crystal & space group & method & result \\
\hline
cesium rubidium sodium iodide (CsRbNa2I4) & P2/m & r2SCAN+rVV10 shifted to the HSE06 gap & refractive index for 589 nm light polarised parallel to the b-axis 1.82; a-axis refractive index at 589 nm 1.82; RI (λ = 589 nm, ⊥ ab plane) 1.83 \\
AgZnPS4 & Pna21 & r2SCAN shifted to the HSE06 gap & a-axis refractive index at 589 nm 2.48; refractive index for 589 nm light polarised parallel to the b-axis 2.53; refractive index at 589 nm for light polarized along c 2.52 \\
rubidium sodium manganese bromide (RbNaMnBr4) & P21/m & r2SCAN+U+rVV10 shifted to the HSE06 gap & refractive index for 589 nm light polarised parallel to the b-axis 1.74; index of refraction at 589 nm for light polarized 32° from the c-axis 1.76; index of refraction at 49° to the a-axis for a wavelength of 589 nm 1.76 \\